DFT results

Zr3Zn2Ga (Cmmm)
functional: DFT (r2SCAN)
C44: 83.9 GPa
C55: 85.4 GPa
C66: 4.1 GPa

La₈Co₃Pt (P1)
functional: DFT (r2SCAN)
N_5d(EF) of La in states/(eV·La atom): 0.68
N_4f(EF) of La in states/(eV·La atom): 0.066
N_3d(EF) of Co in states/(eV·Co atom): 0.43
N_5d(EF) of Pt in states/(eV·Pt atom): 0.13

Ba2CaWO6 (I4/m), electrons
functional: HSE06+SOC
Seebeck coefficient (1e+18 cm⁻³ doping, 900 K): -740 μV/K
Seebeck coefficient (1e+19 cm⁻³ doping, 900 K): -542 μV/K
Seebeck coefficient (1e+20 cm⁻³ doping, 900 K): -345 μV/K
Seebeck coefficient (1e+21 cm⁻³ doping, 900 K): -161 μV/K

C₁₈H₁₂Cl₄ (P2₁/c)
functional: r2SCAN+rVV10
mh* (∥ b): 5.9 m₀
hole eff. mass (4° from ab-plane normal): 6.1 m₀
hole band mass in a direction inclined at 4° to [100]: 12 m₀

ZnWO₄ (C2/c)
functional: r2SCAN+rVV10
isochoric specific heat capacity (298 K): 0.352 J/(g K)

Ba₃FeUS₆ (R3̄c), T = 300 K
functional: r2SCAN+rVV10
size of cubic forces relative to harmonic forces in per cent for classical thermal motion: 19
4ph percentage of the scattering rate of heat-carrying modes: 4
off-diagonal contribution to lattice thermal conductivity in percent: 14

TiPd₄ (I4/m)
functional: DFT (r2SCAN)
calculated electronic band gap: 0.00 eV

InGaNSb (Pmn2₁)
functional: HISS
atomic volume: 20.7 Å3/atom

Ga₂Te₃ (Cc)
functional: r2SCAN+rVV10
m*_DOS (electrons): 0.54 m₀
effective density of states for electrons at T = 300 K: 9.9e+18 per cm³
ΔE to next CB: 0.11 eV
hole mass: 0.40 m₀
effective hole mass for density of states calculations: 0.70 m₀
NV (300 K): 1.5e+19 per cm³
expt.: Ga2Te3 (α, cubic, F-43m): hole mass = 0.23 m_e

Cs₂NbSBr₅ (I4mm)
functional: r2SCAN+rVV10
hull distance: 0.0 meV per atom
E_coh per atom: 3.64 eV atom⁻¹
theoretical density: 4.39 g/cm^3

5H-CaAlSi
functional: DFT (r2SCAN)
worst-axis resistivity scaling figure of merit ρ0 × λ: 52.0 ×10⁻¹⁶ Ω m²

Zr₄Al₁₁Si (Pmmm)
functional: DFT (r2SCAN)
interband ε2 averaged over 800–2500 nm: 27

Tl2DyGaI6 (R3)
functional: r2SCAN+rVV10 shifted to the HSE06 gap
remark: 4f levels left out
absorption threshold for vertical transitions at α = 1 μm⁻¹: 3.34 eV
calculated absorption onset relative to the band gap: 0.15 eV
absorption threshold for vertical transitions at α = 10 μm⁻¹: 3.46 eV
direct optical absorption coefficient α at λ = 589 nm: 0.00 per μm
ideal solar cell efficiency η (thickness L = 0.5 μm, direct absorption): 2.0 %

NiSnF4 (P-1)
functional: r2SCAN+U
atomic volume: 13.4 Å3/atom

KCo₂P₂ (I4/mmm)
functional: DFT (r2SCAN)
lowest q = 0 optical phonon frequency ν_opt (minus sign if imaginary): 115.6 1/cm

TaO₂(100) on a hexagonal Si₃N₄(101̄0) substrate
functional: r2SCAN+rVV10 with HSE06 band edges
remark: this method failed a lab check: a barrier's change between two metals on one substrate
electron injection barrier: 3.25 eV
hole injection barrier: 2.54 eV

PbSnPo2 (R-3m)
functional: DFT (PBEsol)
polycrystalline shear modulus in the Voigt-Reuss-Hill approximation: 26.50 GPa
modulus of elasticity (Hill average): 66.03 GPa
elastic modulus C11: 77.09 GPa
elastic modulus C12: 18.84 GPa
elastic modulus C13: 33.72 GPa
elastic modulus C33: 63.02 GPa

BaS (R3m)
functional: DFT (PBEsol)
lowest q = 0 optical phonon frequency ν_opt (minus sign if imaginary): 67.42 1/cm
lattice thermal conductivity at 300 K, averaged over x, y and z: 3.747 W m-1 K-1
phonon thermal conductivity κph in the plane normal to c at 300 K: 3.790 W m-1 K-1
c-axis lattice thermal conductivity at 300 K: 3.660 W m-1 K-1
Tr(κL)/3 at 300 K with zero isotopic mass variance: 3.761 W m-1 K-1

YAuSn (P6₃mc), electrons
functional: HSE06+SOC
Seebeck coefficient (1e+18 cm⁻³ doping, 600 K): -20 μV/K
Seebeck coefficient (1e+19 cm⁻³ doping, 600 K): -21 μV/K
Seebeck coefficient (1e+20 cm⁻³ doping, 600 K): -26 μV/K
Seebeck coefficient (1e+21 cm⁻³ doping, 600 K): -45 μV/K

LiYPt2Ge2 (P-3m1)
functional: DFT (r2SCAN)
unscreened free-electron (Drude) plasma energy: 5.89 eV
minimum Drude plasma frequency over polarization directions: 4.31 eV
energy of the lowest plasmon mode: 15.88 eV
plasmonic figure of merit −ε′/ε″ at 633 nm: 0.62
solar absorptance αs (opaque): 38 %
luminous transmittance of a 10 nm thick film: 46 %

Ca₂Au₃Zn₄In (P4̄m2)
functional: DFT (r2SCAN)
compression modulus: 75 GPa

La₈Bi₃As₃ (C2)
functional: r2SCAN+rVV10
volume magnetization μ0M: 0.024 T
spin polarization of the density of states at the Fermi level: -8 %

ordered Cd₀.₅Zn₀.₅NiPtO₄ (C222₁), temperature: 300, grain: 50
functional: r2SCAN+U
r2SCAN+U BTE 4ph share of heat-carrying phonon scattering at T = 300 K: 3.5 %
MFP above which phonons contribute half of κL at 300 K from the Boltzmann transport equation with r²SCAN+U: 172.0 nm
r2SCAN+U lattice thermal conductivity at 300 K for a grain size of 50 nm, normalized to the bulk value: 31 %

orthorhombic FeGaO₃ (Pna2₁)
functional: DFT (r2SCAN)
remark: not an altermagnet
current spin polarization P (maximized over direction): 0.00 %
largest altermagnetic band splitting: 0.00 eV
avg. altermagnetic splitting ΔE_avg: 0.000 eV

Ba₃NpTi₂O₉ (P3̄m1)
functional: r2SCAN+U
electric field gradient Vzz at Ti: 0.25 ×10²¹ V/m²
titanium electric field gradient (EFG) asymmetry parameter: 0.00
magnitude of the Ti quadrupole coupling constant: 1.52 MHz
highest ν_NQR(Ti): 0.326 MHz

Cs2NaNbOF5 (I4mm)
functional: hybrid DFT (HSE06)
highest Nb on-site moment magnitude within atom-centered spheres: 0.39 μ_B

CaRuGe (P4/nmm)
functional: DFT (r2SCAN)
compression modulus: 71 GPa

C₂₁H₁₄BrClN₂ (P1̄), O atom occupying a Cl lattice site
functional: hybrid DFT (HSE06)
acceptor level (0/-) above Ev: 2.27 eV
acceptor level (0/-) below Ec: 1.75 eV

Zr2TiSnO8 (P2)
functional: DFT (r2SCAN)
C11: 302 GPa
C12: 168 GPa
C13: 170 GPa
C22: 251 GPa
C23: 97.3 GPa
C33: 319 GPa

Sm₅Ru₁₉P₁₂ (P6̄2m)
functional: DFT (r2SCAN)
average QTAIM atomic volume of Sm: 16.3 Å³
average QTAIM atomic volume of Ru: 15.4 Å³
average QTAIM atomic volume of P: 13.7 Å³

cubic Laves phase GdIr₂, Lu atom occupying a Gd lattice site, 1-in-8 replacement
functional: DFT (r2SCAN)
N(E) within ~0.4 eV of EF: 0.720 states/eV per atom
electron spin polarization in an energy window around EF: 10.46 %
total magnetic moment per cell: 49.33 μ_B
highest spin moment of any atom: 6.842 μ_B

Ta2VGa2 (P4/mbm)
functional: DFT (r2SCAN)
interband ε2 averaged over 800–2500 nm: 35